formula; symmetry; method; plasma frequency [eV]; v_F,rms [×10⁵ m/s]; resistivity–mean free path product (ρλ) [×10⁻¹⁶ Ω m²]; lowest free-carrier plasma energy [eV]; largest principal plasma frequency [eV]; ρλ product along the best axis [×10⁻¹⁶ Ω m²]
Cu3Sc4Te8; Imm2; r2SCAN+rVV10; 2.28; 4.75; 47.1; 2.22; 2.39; 43.1
MgAlSi; Pnma; r2SCAN; 5.69; 9.33; 14.9; 3.34; 6.96; 10.0
Hf2Ir2Al; Immm; r2SCAN; 4.38; 4.67; 13.6; 3.13; 5.65; 8.83
Zr13Pt2; P-1; r2SCAN; 2.22; 2.05; 22.2; 2.04; 2.41; 19.0